Computed values

Within r²SCAN, LiYbAg2Sb2 [P-3m1] is found to have a volume of the unit cell of 133.2 Å³ and a number of atoms in the cell of 6.
Within optB86b-vdW, Ti3Ru3GeSi2 [P-62m, No. 189] is found to have a volume of the conventional unit cell of 131.4 Å³ and a number of formula units Z of 1.
Ag2CuGa2 [C2/m] was studied in SOGGA, where its unit cell volume equals 150.0 Å³ and its number of formula units Z equals 2.
Within PBEsol, Ni2In-type dicobalt germanide is found to have a conventional cell volume of 66.56 Å³ and a number of atoms in the cell of 6.